Within SevenNet-0+D3(BJ) (machine-learned potential), SrZrO2I2 [P4mm] is found to have a conventional cell volume of 135.8 Å³ and a number of atoms in the cell of 6.
CdI2-type HfS2 was studied in PBE+D3(BJ) (remark: doubtful), where its cell volume V equals 64.94 Å³ and its number of atoms in the cell equals 3.
AuPb4 [Ccce] was studied in MACE-MPA-0 (machine-learned potential), where its cell volume V (Z = 4) equals 603.8 Å³.
NaGaTe2 [R-3m] was studied in r2SCAN, where its unit cell volume (hexagonal axes) equals 330.8 Å³ and its number of atoms in the cell equals 12.